Calculated properties

Compound; Symmetry; System; Method; Result
hexagonal MoS₂ (0001) on top of cubic GaAs (110); -; -; r2SCAN+rVV10 with HSE06 band edges; "valence band offset Ev(MoS₂) − Ev(GaAs) -0.50 eV; conduction band offset Ec(MoS₂) − Ec(GaAs) -0.36 eV"
monoclinic AuMg₂Pd₂; C2/m; -; DFT-r2SCAN; "main component Vzz of the EFG tensor at Mg 0.45 ×10²¹ V/m²; ηQ(Mg) 0.29; magnitude of the Mg quadrupole coupling constant 2.16 MHz; highest pure quadrupole resonance frequency of magnesium 0.637 MHz; main component Vzz of the EFG tensor at Pd -2.09 ×10²¹ V/m²; ηQ(Pd) 0.78"
monoclinic O₁₅Rb₂Si₆Ti; Cc; -; DFT-r2SCAN; "main component Vzz of the EFG tensor at Ti 0.77 ×10²¹ V/m²; ηQ(Ti) 0.34; magnitude of the Ti quadrupole coupling constant 4.58 MHz; highest pure quadrupole resonance frequency of titanium 0.970 MHz"
orthorhombic Sb₂TeY₃; Immm; -; r2SCAN+rVV10; "elastic shear modulus 41.2 GPa; modulus of elasticity in tension 102 GPa; Poisson's coefficient ν 0.24; mass density 6.01 g/cm3; bulk modulus 66.7 GPa; A^U 1.3"
monoclinic zinc pyroarsenate; C2/m; -; DFT-r2SCAN; calculated Eg 2.81 eV
tetragonal uranium diarsenide (100) surface; P4/nmm; top layer UAs₂, then UAs₂; DFT-r2SCAN; μ_loc (topmost U atoms) 2.05 Bohr magnetons
cubic Ba₂MgO₆Se; Fm3̄m; -; DFT (LDA); "589 nm reflectivity 14.65 %; RI at 589 nm 2.215; imaginary part of the refractive index at 589 nm 0.211; RI at 193 nm 2.461; imaginary part of the refractive index at 193 nm 0.433"
MgVPt6; P4/mmm; -; DFT-r2SCAN; abs(m_spin) on V (SOC) 1.19 Bohr magnetons
rhombohedral Hg₃PbSTe₃; R3m; -; DFT-r2SCAN; volume 35.6 A^3/atom
orthorhombic CrFeIr₂; Pmm2; -; DFT (LDA); calculated Eg 0.00 eV
cubic GaAs (100)/tetragonal Hg₂GeSe₄ (001) interface; -; -; r2SCAN+rVV10; "W_sep 1.03 J m⁻²; minimum interfacial distance 2.51 Å; interface dipole potential 0.63 eV"
PbVO3; P4mm; at 600 K; r2SCAN+U; "phononic part of the thermal conductivity for heat flow along the crystallographic a axis 6.0 W/(m K); κL,b 6.0 W/(m K); c-axis phonon thermal conductivity kph 3.5 W/(m K)"